When Na2(H6TeO6)(SO4) [Cc] is calculated with r²SCAN, the energy above hull is 0.0 meV/atom, the cohesive energy is 3.85 eV/atom, the density is 2.91 g/cm³ and the formation energy with spin-orbit coupling is -1.358 eV/atom.

We ran r²SCAN+rVV10 on I6InPa [C2/m] and found that its energy above hull is 22 meV/atom, its cohesive energy is 3.18 eV/atom, its density is 5.09 g/cm³ and its formation energy with spin-orbit coupling is -0.909 eV/atom.

When K5O4Sc [Pmmn] is calculated with r²SCAN, the energy above hull is 14 meV/atom, the cohesive energy is 3.89 eV/atom and the density is 2.44 g/cm³.

We ran r²SCAN+rVV10 on (NH3OH)3PO4 [R3c] and found that its energy above hull is 241 meV/atom, its cohesive energy is 3.72 eV/atom and its density is 1.86 g/cm³.